crystal & space group & system & theory & result & measured \\
\hline
HfO2: monoclinic HfO2 with 1 Ag, 2 N and 1 H added, and 3 O removed, structure 4b2573 & - & - & PBEsol & energy change from the start 0.04 eV & - \\
rocksalt ScS & Fm-3m & +3% biaxial (111) strain at constant perpendicular cell length & PBEsol & frequency of the lowest Γ-point optical mode (negative values denote imaginary frequencies) 286.6 cm-1 & - \\
trigonal Ta$_{2}$VNbC$_{2}$ & P3m1 & - & PBEsol & bulk modulus B$_{0}$ 250 GPa & - \\
monoclinic RbB$_{2}$F$_{7}$ & C2 & - & r²SCAN+rVV10 & cell volume per atom 13.4 Å³/atom & - \\
tetragonal Li$_{2}$HgSiSe$_{4}$ & I-42m & - & the Wannier-Mott model (on r²SCAN's masses and permittivity) & Wannier exciton Bohr radius a$_{X}$ 22.0 angstrom; Wannier–Mott exciton Rydberg energy Ry* 0.054 eV & - \\
tetragonal ScSn$_{2}$ & I4$_{1}$/amd & Hf incorporated on the Sc sublattice (Hf$_{Sc}$), Hf doping level: 12.5% & PBE & density of states N(E) averaged over approximately E$_{F}$ ± 0.4 eV 0.445 states/eV per atom & - \\
tetragonal B$_{2}$NP & P-4m2 & +0.5% axial strain in the [001] direction & r2SCAN & cell volume per atom 8.7 Å³/atom & - \\
trigonal Ga$_{2}$AlN$_{3}$ & P3m1 & +3% (0001) biaxial strain & r2SCAN & cell volume per atom 11.6 Å³/atom & - \\
monoclinic Li$_{6}$Ge$_{2}$O$_{7}$ & C2/c & - & r2SCAN & ρ 3.91 g/cc; ΔE vs. competing phases 105 meV/atom; cohesive energy E$_{c}$ 4.51 eV atom⁻¹ & - \\
orthorhombic As$_{2}$S$_{3}$ & Cmc2$_{1}$ & - & r²SCAN+rVV10 & ρ 3.26 g/cc; cohesive energy E$_{c}$ 3.23 eV atom⁻¹ & As2S3 (phase not stated): density = 3.45 g/cm³, cohesive energy = 3.32 eV per atom (heats of formation) \\
trigonal Ge$_{2}$As$_{2}$Te$_{2}$Se$_{3}$ & P-3m1 & - & vdW-DF-cx & E$_{f}$ -0.15 eV atom⁻¹ & - \\
rhombohedral PdReCl$_{6}$ & R-3 & - & r²SCAN+rVV10 & E$_{f}$ -0.73 eV atom⁻¹ & - \\
tetragonal K$_{2}$TaO$_{3}$F & I4mm & - & r2SCAN & ρ 5.07 g/cc; cohesive energy E$_{c}$ 5.65 eV atom⁻¹ & - \\
trigonal AgCuGa & P3m1 & - & PET-OMat-S (machine-learned potential) & frequency of the lowest Γ-point optical mode (negative values denote imaginary frequencies) 59.54 cm-1 & - \\
tetragonal NiPd$_{2}$Zn & I4/mmm & - & r2SCAN & maximum local magnetic moment 0.92 Bohr magnetons; saturation magnetization 0.23 T; modulus of the electron spin polarization P(E$_{F}$) 75 %; FM stabilisation energy against the most favourable competing order 13 meV per magnetic atom & - \\
Sm2CuAuPb2 & P3m1 & - & PBEsol & ρ 11.41 g/cc; DOS at the Fermi level 0.15 per eV per atom & - \\